DFT results

| crystal | symmetry | case | functional | remark | result |
|---|---|---|---|---|---|
| Cu2InAlSe2S2 | #5 | at 300 K | DFT (r2SCAN) | - | lattice thermal conductivity along the a axis within a single 100 nm grain 2.4 W/m·K; single-grain lattice thermal conductivity κl (b axis, 100 nm grain) 1.9 W/m·K; intragrain lattice thermal conductivity along c for a grain size of 100 nm 2.3 W/m·K |
| ScW | #129 | on the lattice of TiW | DFT-PBEsol | - | room-temperature resistivity 14.1 μΩ·cm |
| Sr2MgAg3Sb4 | #115 | - | r²SCAN+rVV10 | - | interband part of Im ε(ω) at a photon energy of 0.5 eV 1.9; interband part of Im ε(ω) at a photon energy of 0.75 eV 2.9; interband part of Im ε(ω) at a photon energy of 1 eV 3.3; interband part of Im ε(ω) at a photon energy of 1.25 eV 3.1; interband part of Im ε(ω) at a photon energy of 1.5 eV 3.9; interband part of Im ε(ω) at a photon energy of 2 eV 7.9 |
| Cs3BaSr2Br9 | #164 | - | r²SCAN+rVV10 shifted to the HSE06 gap | - | refractive index perpendicular to the c axis at 589 nm 1.68; refractive index nc at 589 nm 1.69 |
| 1L TiS3 supported on Ti(0001) | - | - | r²SCAN+rVV10 | the sheet didn't stay whole | unrelaxed work of separation W_sep 6.853 J/m2; interlayer distance 1.66 Å; contact work function 4.676 eV; sheet-induced vacuum level shift 0.178 eV |
| TaW2MoP4 | #5 | - | DFT-PBEsol | - | room-temperature resistivity 17.4 μΩ·cm |
| CoTeS | #31 | - | PBEsol+DMFT | - | max. instantaneous d moment 1.480 Bohr magnetons |
| LaCuSe2 | #166 | - | DFT (LDA) | - | calculated E_gap 1.83 eV |